Calculated properties

amorphous B48N44H8 at 2.924 g/cm³ by r²SCAN+rVV10 (remark: a learned potential made the glass) → vibrational entropy S_vib at 300 K 0.612 k_B per atom, vibrational zero-point energy 162 meV/atom
amorphous Ta0.2Te0.8O2.1 by r²SCAN+rVV10 (remark: a learned potential made the glass) → vibrational entropy S_vib at 300 K 2.80 k_B per atom, vibrational zero-point energy 63.5 meV/atom